First-principles data

crystal; symmetry; method; energy above hull [meV/atom]; cohesive energy [eV/atom]; states at Fermi level [per eV per atom]; unenhanced Sommerfeld coefficient [mJ/(mol K²)]; density [g/cm³]
VRuRh; P63/mmc; r²SCAN; 37; 5.79; 0.57; 4.05; 10.48